Calculated properties

With MACE-MPA-0 (machine-learned potential), we obtain for MgCdSn₂O₆ (space group R3) a volume of the conventional unit cell (hexagonal axes, 30 atoms) of 375.3 Å³ and a volume per atom of 12.51 Å³.
With PBE, we obtain for AgSc2S4 (space group I4/mmm) a volume of the conventional unit cell of 307.1 Å³ and a number of formula units Z of 2.
With PBEsol, we obtain for Mg₄SSe₂Te (space group R3m) a volume of the conventional unit cell (hexagonal axes) of 644.2 Å³, a number of formula units Z of 3 and a volume per atom of 26.84 Å³.
With PBEsol, we obtain for Zr₂Mn (space group I4/mmm) a volume of the conventional unit cell (6 atoms) of 105.4 Å³.
Calculations on HfNb₂Te₆ (space group P3̄1m) with SCAN+rVV10 yield a volume of the conventional unit cell (Z = 1) of 247.6 Å³ and a volume per atom of 27.51 Å³.
Calculations on MnNi3Te2Se2 (space group Cmm2) with PBEsol yield a volume of the conventional unit cell of 318.7 Å³ and a number of atoms in the cell of 16.
Calculations on Zr₃N₃SCl (space group R3̄m) with r²SCAN+rVV10 yield a volume of the conventional unit cell (hexagonal axes) of 745.9 Å³ and a number of formula units Z of 6.
With r2SCAN, we obtain for Y₆AsP₃Se₂ (space group C2/m) a volume of the conventional unit cell of 564.5 Å³, a number of atoms in the cell of 24 and a volume per atom of 23.52 Å³.
Calculations on CaPt₂Al (space group P6₃/mmc) with r2SCAN yield a volume of the conventional unit cell (8 atoms) of 154.0 Å³.
Calculations on AsAgSe2 (space group R-3m) with PBEsol yield a volume of the conventional unit cell (hexagonal axes, Z = 3) of 246.7 Å³ and a volume per atom of 20.56 Å³.
Calculations on Ni5ZnS (space group P4/mmm) with r2SCAN yield a volume of the conventional unit cell (7 atoms) of 78.61 Å³.
Calculations on Co₅WSi₄ (space group P4/mmm) with HSE12s (remark: doubtful) yield a volume of the conventional unit cell of 112.6 Å³ and a number of atoms in the cell of 10.
Calculations on TiRhAl₅ (space group P4/mmm) with r2SCAN yield a volume of the conventional unit cell of 111.8 Å³, a number of atoms in the cell of 7 and a volume per atom of 15.97 Å³.
Calculations on HfMoCN (space group R3m) with SevenNet-0 (machine-learned potential) yield a volume of the conventional unit cell (hexagonal axes, Z = 3) of 132.4 Å³ and a volume per atom of 11.04 Å³.
Calculations on NbC (space group P-6m2) with PET-OMAD-S (machine-learned potential) yield a volume of the conventional unit cell of 22.65 Å³ and a number of atoms in the cell of 2.
Calculations on SrSc₂HfO₆ (space group P4/mmm) with PBE yield a volume of the conventional unit cell of 127.9 Å³ and a number of atoms in the cell of 10.
Calculations on zirconium silicon telluride (ZrSiTe) (space group P4/nmm) with r²SCAN+rVV10 (remark: doubtful: it relaxed to a cell whose proportions differ from the given one's by over 8%) yield a volume of the conventional unit cell (Z = 2) of 136.2 Å³.
With PET-OMat-S (machine-learned potential), we obtain for RbCs₅P₂ (space group P3m1) a volume of the conventional unit cell of 379.7 Å³ and a number of formula units Z of 1.
Calculations on Cu₂MgF₆ (space group Pnnm) with r2SCAN yield a volume of the conventional unit cell (Z = 2) of 213.1 Å³ and a volume per atom of 11.84 Å³.
With LDA, we obtain for In₃Al₂P₂As₃ (space group R3m) a volume of the conventional unit cell (hexagonal axes) of 731.7 Å³ and a number of formula units Z of 3.
Calculations on BiAs₂Te₃ (space group P3̄m1) with rev-vdW-DF2 yield a volume of the conventional unit cell (Z = 2) of 350.1 Å³.
With GFN1-xTB (tight binding), we obtain for Al2AsP (space group P3m1) a volume of the conventional unit cell of 85.77 Å³ and a number of formula units Z of 1.
With r²SCAN+U, we obtain for Ba3VO5 (space group P4/ncc) a volume of the conventional unit cell of 633.6 Å³, a number of formula units Z of 4 and a volume per atom of 17.60 Å³.
With r²SCAN+rVV10, we obtain for Tl₂Zr₂SnSe₆ (space group C2/m) a volume of the conventional unit cell (Z = 2) of 631.2 Å³ and a volume per atom of 28.69 Å³.